Task: estimate the r²SCAN result for Ru$_3$ZnAl$_4$ intermetallic (space group P4/mmm).
Answer: plasma frequency 4.51 eV, rms Fermi velocity 6.23 ×10⁵ m/s, resistivity times mean free path 15.8 ×10⁻¹⁶ Ω m², lowest plasma frequency 3.42 eV, highest plasma frequency 4.97 eV and resistivity times mean free path along best axis 13.4 ×10⁻¹⁶ Ω m²

Q: What does r²SCAN give for Pa$_3$N$_4$Se (space group P4/mmm)?
A: The plasma frequency is 0.85 eV, the rms Fermi velocity is 1.69 ×10⁵ m/s, the resistivity times mean free path is 123 ×10⁻¹⁶ Ω m², the lowest plasma frequency is 0.81 eV, the highest plasma frequency is 0.94 eV and the resistivity times mean free path along best axis is 92.6 ×10⁻¹⁶ Ω m².

Q: What does r²SCAN give for Ca2Rh5GaSi2 (space group P4/mbm)?
A: The plasma frequency is 2.86 eV, the rms Fermi velocity is 4.47 ×10⁵ m/s, the resistivity times mean free path is 28.7 ×10⁻¹⁶ Ω m², the lowest plasma frequency is 2.44 eV, the highest plasma frequency is 3.56 eV and the resistivity times mean free path along best axis is 17.4 ×10⁻¹⁶ Ω m².

Task: estimate the r²SCAN result for terbium osmium boride (Tb$_2$OsB$_6$) (space group Pbam).
Answer: plasma frequency 1.62 eV, rms Fermi velocity 3.92 ×10⁵ m/s, resistivity times mean free path 79.1 ×10⁻¹⁶ Ω m², lowest plasma frequency 1.14 eV, highest plasma frequency 1.83 eV and resistivity times mean free path along best axis 65.8 ×10⁻¹⁶ Ω m²

Q: What does r²SCAN give for Nb$_3$FeRu$_2$ intermetallic (space group Cmmm)?
A: The plasma frequency is 3.04 eV, the rms Fermi velocity is 3.15 ×10⁵ m/s, the resistivity times mean free path is 19.0 ×10⁻¹⁶ Ω m², the lowest plasma frequency is 2.77 eV, the highest plasma frequency is 3.20 eV and the resistivity times mean free path along best axis is 16.6 ×10⁻¹⁶ Ω m².

Task: estimate the r²SCAN result for Y$_5$Si$_2$Bi (space group I4/mcm).
Answer: plasma frequency 1.85 eV, rms Fermi velocity 2.28 ×10⁵ m/s, resistivity times mean free path 35.4 ×10⁻¹⁶ Ω m², lowest plasma frequency 1.74 eV, highest plasma frequency 2.06 eV and resistivity times mean free path along best axis 29.2 ×10⁻¹⁶ Ω m²

Q: What does r2SCAN+rVV10 give for LiSbPo2 (space group C2/c)?
A: The plasma frequency is 1.72 eV, the rms Fermi velocity is 5.01 ×10⁵ m/s, the resistivity times mean free path is 102 ×10⁻¹⁶ Ω m², the lowest plasma frequency is 0.93 eV, the highest plasma frequency is 2.10 eV and the resistivity times mean free path along best axis is 74.1 ×10⁻¹⁶ Ω m².

Task: estimate the r2SCAN+U result for Na2NiInO4 (space group P2/m).
Answer: plasma frequency 0.99 eV, rms Fermi velocity 1.73 ×10⁵ m/s, resistivity times mean free path 99.9 ×10⁻¹⁶ Ω m², lowest plasma frequency 0.54 eV, highest plasma frequency 1.35 eV and resistivity times mean free path along best axis 51.3 ×10⁻¹⁶ Ω m²

Task: estimate the r²SCAN result for ordered CoAs$_{0.5}$P$_{0.5}$ (space group P2$_1$/m).
Answer: plasma frequency 3.65 eV, rms Fermi velocity 4.54 ×10⁵ m/s, resistivity times mean free path 17.6 ×10⁻¹⁶ Ω m², lowest plasma frequency 3.14 eV, highest plasma frequency 4.33 eV and resistivity times mean free path along best axis 12.7 ×10⁻¹⁶ Ω m²

Task: estimate the r²SCAN result for Mg2FeIrGe2 (space group Ibam).
Answer: plasma frequency 1.64 eV, rms Fermi velocity 3.00 ×10⁵ m/s, resistivity times mean free path 59.0 ×10⁻¹⁶ Ω m², lowest plasma frequency 1.33 eV, highest plasma frequency 1.90 eV and resistivity times mean free path along best axis 44.8 ×10⁻¹⁶ Ω m²

Q: What does r2SCAN+rVV10 give for La$_4$PTe$_3$ (space group Cmmm)?
A: The plasma frequency is 2.73 eV, the rms Fermi velocity is 4.32 ×10⁵ m/s, the resistivity times mean free path is 30.4 ×10⁻¹⁶ Ω m², the lowest plasma frequency is 2.49 eV, the highest plasma frequency is 2.86 eV and the resistivity times mean free path along best axis is 28.3 ×10⁻¹⁶ Ω m².

Task: estimate the r²SCAN result for Y$_3$Ni$_4$In$_4$ intermetallic (space group Immm).
Answer: plasma frequency 3.61 eV, rms Fermi velocity 3.78 ×10⁵ m/s, resistivity times mean free path 15.7 ×10⁻¹⁶ Ω m², lowest plasma frequency 2.78 eV, highest plasma frequency 4.67 eV and resistivity times mean free path along best axis 9.48 ×10⁻¹⁶ Ω m²